compound & symmetry & theory & result \\
\hline
BiIn$_{2}$O$_{6}$Zn & R3, No. 146 & DFT-r2SCAN & pressure derivative of the band gap -2.0 meV/GPa; theoretical volumetric deformation potential of the energy gap 0.30 eV; theoretical logarithmic volume derivative of the minimum direct bandgap -0.34 eV; slope of ln(magnetic moment) vs. ln(volume) 0.25; K 151 GPa \\
Ca$_{5}$Mo$_{2}$N$_{7}$ & P-1, No. 2 & DFT-r2SCAN & pressure derivative of the band gap 0.4 meV/GPa; theoretical volumetric deformation potential of the energy gap -0.04 eV; theoretical logarithmic volume derivative of the minimum direct bandgap 0.04 eV; K 82.4 GPa \\
NbIrCuIn & F-43m & DFT-r2SCAN & pressure derivative of the band gap 4.2 meV/GPa; theoretical volumetric deformation potential of the energy gap -0.83 eV; theoretical logarithmic volume derivative of the minimum direct bandgap -1.31 eV; K 196 GPa \\
C$_{7}$H$_{14}$NNaO$_{9}$P$_{2}$ & P-1, No. 2 & r2SCAN+rVV10 & pressure derivative of the band gap 2.8 meV/GPa; theoretical volumetric deformation potential of the energy gap -0.07 eV; theoretical logarithmic volume derivative of the minimum direct bandgap -0.27 eV; K 24.9 GPa \\
CuPtPS2 & Cmc21 & DFT-r2SCAN & pressure derivative of the band gap 9.5 meV/GPa; theoretical volumetric deformation potential of the energy gap -1.22 eV; theoretical logarithmic volume derivative of the minimum direct bandgap -2.81 eV; K 129 GPa \\
LaO$_{6}$TiV & P3, No. 143 & DFT-r2SCAN & pressure derivative of the band gap -10.5 meV/GPa; theoretical volumetric deformation potential of the energy gap 1.35 eV; theoretical logarithmic volume derivative of the minimum direct bandgap 1.46 eV; K 129 GPa \\
AuScSrTe$_{3}$ & Cmcm, No. 63 & r2SCAN+rVV10 & pressure derivative of the band gap -31.0 meV/GPa; theoretical volumetric deformation potential of the energy gap 1.44 eV; theoretical logarithmic volume derivative of the minimum direct bandgap 1.31 eV; K 46.3 GPa \\
Ag$_{2}$F$_{7}$GaMg & Imma, No. 74 & DFT-r2SCAN & pressure derivative of the band gap -20.5 meV/GPa; theoretical volumetric deformation potential of the energy gap 1.71 eV; theoretical logarithmic volume derivative of the minimum direct bandgap 1.55 eV; K 83.2 GPa \\
CuF$_{6}$Ta & I4/m, No. 87 & DFT-r2SCAN & pressure derivative of the band gap 3.8 meV/GPa; theoretical volumetric deformation potential of the energy gap -0.09 eV; theoretical logarithmic volume derivative of the minimum direct bandgap -0.09 eV; K 24.5 GPa \\
GeIn$_{7}$O$_{8}$Rh & F-43m, No. 216 & DFT-r2SCAN & pressure derivative of the band gap 22.8 meV/GPa; theoretical volumetric deformation potential of the energy gap -2.94 eV; theoretical logarithmic volume derivative of the minimum direct bandgap -2.79 eV; K 129 GPa \\
B$_{9}$Ba$_{3}$O$_{18}$Y & P6$_{3}$/m, No. 176 & DFT-r2SCAN & pressure derivative of the band gap 81.0 meV/GPa; theoretical volumetric deformation potential of the energy gap -3.97 eV; K 49.0 GPa \\
La$_{2}$O$_{6}$ZnZr & R-3, No. 148 & DFT-r2SCAN & pressure derivative of the band gap -16.1 meV/GPa; theoretical volumetric deformation potential of the energy gap 2.47 eV; theoretical logarithmic volume derivative of the minimum direct bandgap 2.47 eV; K 153 GPa \\
In2AlF5 & Cmcm & r2SCAN+rVV10 & pressure derivative of the band gap -203 meV/GPa; theoretical volumetric deformation potential of the energy gap 2.65 eV; theoretical logarithmic volume derivative of the minimum direct bandgap 2.61 eV; K 13.0 GPa \\
O$_{6}$Ta$_{2}$Zn & C2/m, No. 12 & DFT-r2SCAN & pressure derivative of the band gap -6.3 meV/GPa; theoretical volumetric deformation potential of the energy gap 0.81 eV; K 128 GPa \\
Ca2ZnPN & P21/m & DFT-r2SCAN & pressure derivative of the band gap -14.2 meV/GPa; theoretical volumetric deformation potential of the energy gap 0.96 eV; theoretical logarithmic volume derivative of the minimum direct bandgap 0.79 eV; K 67.7 GPa \\
Ca$_{4}$N$_{4}$Zr & P-1, No. 2 & DFT-r2SCAN & pressure derivative of the band gap 23.4 meV/GPa; theoretical volumetric deformation potential of the energy gap -2.16 eV; theoretical logarithmic volume derivative of the minimum direct bandgap -1.55 eV; K 92.5 GPa \\